## V3MoRu2 [P4/mmm, tetragonal]
PET-OMAD-S (machine-learned potential) results
cell volume: 80.34 Å³
number of atoms in the cell: 6

## CaMg2N2 [P-3m1]
DFT (PBE) results
cell volume (Z = 1): 67.01 Å³

## NdFe6Si6 [P6/mmm, hexagonal]
DFT (PBE) results
cell volume (13 atoms): 169.4 Å³
volume per atom: 13.03 Å³

## Ti2Pt2GeC [R3m]
r2SCAN meta-GGA results
cell volume (hexagonal axes): 287.3 Å³
number of formula units Z: 3

## SnGeSi2O8 [P3m1]
PET-OMat-S (machine-learned potential) results
cell volume: 250.6 Å³
number of atoms in the cell: 12

## Ti3Ga [Pm-3m]
SG4 results
cell volume (Z = 1): 62.65 Å³

## NbAl2 [Cmmm, orthorhombic]
DFT (PBEsol) results
cell volume (Z = 4): 191.1 Å³

## CdHg2S3 [I-4m2, tetragonal]
Stillinger-Weber (force field) results
cell volume: 300.4 Å³
number of formula units Z: 2
volume per atom: 25.03 Å³

## SrAuIn [Pnma, orthorhombic]
r²SCAN+rVV10 results
cell volume (12 atoms): 309.2 Å³

## Nb2Co [I4/mcm, tetragonal]
r2SCAN meta-GGA results
cell volume: 184.8 Å³
number of atoms in the cell: 12
volume per atom: 15.40 Å³

## Pb2ZrSnO6 [I4/m, tetragonal]
SevenNet-0 (machine-learned potential) results
cell volume (20 atoms): 285.9 Å³

## VPd2Au [P4/mmm, tetragonal]
HSE06 hybrid DFT results
cell volume (Z = 1): 59.96 Å³
volume per atom: 14.99 Å³